Calculated properties

Sc2PdIn (P4/mmm) | DFT (r2SCAN) | bulk elastic modulus 90 GPa
BaPdTe (P63/mmc) | r²SCAN+rVV10 | bulk elastic modulus 58 GPa
ZnIrBr6 (P3) | PET-OMAD-S (machine-learned potential) | bulk elastic modulus 19 GPa
TlO(OH) (Pmn21) | DFT (r2SCAN) | bulk elastic modulus 104 GPa
Ba3CaBiTe2Br (Immm) | PET-OMat-S (machine-learned potential) | bulk elastic modulus 26 GPa
MoMnPt4Al2 (P4mm) | PET-OMat-S (machine-learned potential) | bulk elastic modulus 185 GPa
BaMg2(PO4)2 (P-3) | DFT (r2SCAN) | bulk elastic modulus 74 GPa
Ga2Al4P3Sb3 (P-4m2) | DFT (PBEsol) | bulk elastic modulus 67 GPa
NbRu2P12 (C2/c) | DFT (r2SCAN) | bulk elastic modulus 144 GPa
V4C2AsS (P-6m2) | DFT (r2SCAN) | bulk elastic modulus 213 GPa
Cd3MoN4 (Pmn21) | PET-OMat-S (machine-learned potential) | bulk elastic modulus 110 GPa
Fe3AlO6 (Pna21) | r²SCAN+U | bulk elastic modulus 192 GPa